First-principles data

- AgLaSe2 [Cc]: r2SCAN+rVV10 hole mass (along b) 0.50 m_e, hole mass (at 6° from a) 0.55 m_e, hole mass (at 6° from the normal to the ab plane) 1.9 m_e